## KTlS (space group P2₁/m)
r²SCAN+rVV10 results
field gradient Vzz (S): -2.87 ×10²¹ V/m²
field gradient's asymmetry (S): 0.61
quadrupole coupling size (S): 4.81 MHz
highest NQR line (S): 2.55 MHz

## BaAg₂SiSe₄ (space group I-42m)
r²SCAN+rVV10 results
field gradient Vzz (Ag): 10.6 ×10²¹ V/m²
field gradient's asymmetry (Ag): 0.00
field gradient Vzz (Ba): -2.27 ×10²¹ V/m²
field gradient's asymmetry (Ba): 0.00
quadrupole coupling size (Ba): 12.9 MHz
highest NQR line (Ba): 6.47 MHz

## Co₂PdBr₆ (space group C2/c)
r²SCAN+U+rVV10 results
field gradient Vzz (Co): 2.50 ×10²¹ V/m²
field gradient's asymmetry (Co): 0.61
quadrupole coupling size (Co): 25.4 MHz
highest NQR line (Co): 5.23 MHz

## KNbOBr₂Cl₂ (space group C2)
r²SCAN+rVV10 results
field gradient Vzz (K): 0.47 ×10²¹ V/m²
field gradient's asymmetry (K): 0.12
quadrupole coupling size (K): 0.680 MHz
highest NQR line (K): 0.341 MHz
field gradient Vzz (Nb): -13.4 ×10²¹ V/m²
field gradient's asymmetry (Nb): 0.39

## K4IBr2Cl (space group Imma)
r²SCAN+rVV10 results
field gradient Vzz (I): -2.35 ×10²¹ V/m²
field gradient's asymmetry (I): 0.25
quadrupole coupling size (I): 39.1 MHz
highest NQR line (I): 11.6 MHz
field gradient Vzz (Cl): 0.76 ×10²¹ V/m²
field gradient's asymmetry (Cl): 0.31

## La₅Au₂Si₂ (space group Cmce)
r2SCAN meta-GGA results
field gradient Vzz (Si): 2.98 ×10²¹ V/m²
field gradient's asymmetry (Si): 0.25

## AgIn₃As₂S₂ (space group P-4m2)
r²SCAN+rVV10 results
field gradient Vzz (S): 7.99 ×10²¹ V/m²
field gradient's asymmetry (S): 0.77
quadrupole coupling size (S): 13.4 MHz
highest NQR line (S): 7.34 MHz

## Sr₃O₂I₂ (space group C2/m)
r²SCAN+rVV10 results
field gradient Vzz (O): -1.45 ×10²¹ V/m²
field gradient's asymmetry (O): 0.15
quadrupole coupling size (O): 0.896 MHz
highest NQR line (O): 0.268 MHz
field gradient Vzz (I): 7.83 ×10²¹ V/m²
field gradient's asymmetry (I): 0.27

## CsPaBr6 (space group R-3m)
r²SCAN+rVV10 results
field gradient Vzz (Br): 7.45 ×10²¹ V/m²
field gradient's asymmetry (Br): 0.48
quadrupole coupling size (Br): 55.6 MHz
highest NQR line (Br): 28.9 MHz

## SrAgAs (space group P6₃/mmc)
r2SCAN meta-GGA results
field gradient Vzz (Sr): -0.12 ×10²¹ V/m²
field gradient's asymmetry (Sr): 0.00
quadrupole coupling size (Sr): 0.888 MHz
highest NQR line (Sr): 0.148 MHz
field gradient Vzz (Ag): 19.2 ×10²¹ V/m²
field gradient's asymmetry (Ag): 0.00

## Na₂Cu(C₅O₅)₂·6H₂O (space group P-1)
r²SCAN+rVV10 results
field gradient Vzz (Na): 0.66 ×10²¹ V/m²
field gradient's asymmetry (Na): 0.35
quadrupole coupling size (Na): 1.66 MHz
highest NQR line (Na): 0.848 MHz
field gradient Vzz (Cu): -15.3 ×10²¹ V/m²
field gradient's asymmetry (Cu): 0.10

## La₂CuZn₃Ga₄ (space group P-4m2)
r2SCAN meta-GGA results
field gradient Vzz (La): 5.27 ×10²¹ V/m²
field gradient's asymmetry (La): 0.36
quadrupole coupling size (La): 26.3 MHz
highest NQR line (La): 5.55 MHz
field gradient Vzz (Cu): -1.57 ×10²¹ V/m²
field gradient's asymmetry (Cu): 0.00

## Na4MgU3N8 (space group R-3m)
r2SCAN meta-GGA results
field gradient Vzz (Mg): 1.17 ×10²¹ V/m²
field gradient's asymmetry (Mg): 0.00
quadrupole coupling size (Mg): 5.61 MHz
highest NQR line (Mg): 1.68 MHz
field gradient Vzz (U): 74.8 ×10²¹ V/m²
field gradient's asymmetry (U): 0.68

## Zr₂Ti₂Zn (space group C2/c)
r2SCAN meta-GGA results
field gradient Vzz (Zr): 3.72 ×10²¹ V/m²
field gradient's asymmetry (Zr): 0.53
quadrupole coupling size (Zr): 15.8 MHz
highest NQR line (Zr): 4.53 MHz
field gradient Vzz (Ti): 1.92 ×10²¹ V/m²
field gradient's asymmetry (Ti): 0.25

## C₁₂H₁₀Cu₃N₃₆O₂ (space group P-1)
r²SCAN+rVV10 results
field gradient Vzz (O): -14.0 ×10²¹ V/m²
field gradient's asymmetry (O): 0.80
quadrupole coupling size (O): 8.67 MHz
highest NQR line (O): 2.37 MHz

## Hf₂Ni₂Ir (space group P4/mbm)
r2SCAN meta-GGA results
field gradient Vzz (Hf): -2.40 ×10²¹ V/m²
quadrupole coupling size (Hf): 196 MHz
field gradient Vzz (Ni): 8.90 ×10²¹ V/m²
field gradient's asymmetry (Ni): 0.33

## Zr₅Ge₂Te (space group I4/mcm)
r2SCAN meta-GGA results
field gradient Vzz (Ge): 8.65 ×10²¹ V/m²
field gradient's asymmetry (Ge): 0.47
quadrupole coupling size (Ge): 41.0 MHz
highest NQR line (Ge): 6.71 MHz
field gradient Vzz (Te): 8.35 ×10²¹ V/m²
field gradient's asymmetry (Te): 0.00

## C4H8BNaO4 (space group C2/c)
r²SCAN+rVV10 results
field gradient Vzz (Na): 1.29 ×10²¹ V/m²
field gradient's asymmetry (Na): 0.80
quadrupole coupling size (Na): 3.25 MHz
highest NQR line (Na): 1.79 MHz
field gradient Vzz (B): -0.64 ×10²¹ V/m²
field gradient's asymmetry (B): 0.07

## C8H8Br2CoN4 (space group I4122)
r²SCAN+rVV10 results
field gradient Vzz (Co): -12.4 ×10²¹ V/m²
field gradient's asymmetry (Co): 0.50
quadrupole coupling size (Co): 126 MHz
highest NQR line (Co): 26.4 MHz
field gradient Vzz (N): -6.84 ×10²¹ V/m²
field gradient's asymmetry (N): 0.21

## Zr₂TaIn (space group P4/mmm)
r2SCAN meta-GGA results
field gradient Vzz (Zr): 1.87 ×10²¹ V/m²
field gradient's asymmetry (Zr): 0.00
quadrupole coupling size (Zr): 7.97 MHz
highest NQR line (Zr): 2.39 MHz
field gradient Vzz (Ta): 24.9 ×10²¹ V/m²
field gradient's asymmetry (Ta): 0.00

## Sc₄Hf₃NbN₈ (space group R-3m)
r2SCAN meta-GGA results
field gradient Vzz (Hf): -2.25 ×10²¹ V/m²
field gradient's asymmetry (Hf): 0.67
quadrupole coupling size (Hf): 183 MHz
highest NQR line (Hf): 37.3 MHz
field gradient Vzz (Nb): -0.81 ×10²¹ V/m²
field gradient's asymmetry (Nb): 0.00

## Rb₃AuAt₂ (space group Immm)
r²SCAN+rVV10 results
field gradient Vzz (At): 3.65 ×10²¹ V/m²
field gradient's asymmetry (At): 0.19

## CsPbCrCl₆ (space group P312)
r²SCAN+U+rVV10 results
field gradient Vzz (Cs): -5.03 ×10²¹ V/m²
field gradient's asymmetry (Cs): 0.00
quadrupole coupling size (Cs): 0.417 MHz
highest NQR line (Cs): 0.089 MHz
field gradient Vzz (Pb): 10.4 ×10²¹ V/m²
field gradient's asymmetry (Pb): 0.01

## C₇H₅BF₂O₃ (space group P2₁/c)
r²SCAN+rVV10 results
field gradient Vzz (B): 2.96 ×10²¹ V/m²
field gradient's asymmetry (B): 0.15
quadrupole coupling size (B): 2.90 MHz
highest NQR line (B): 1.46 MHz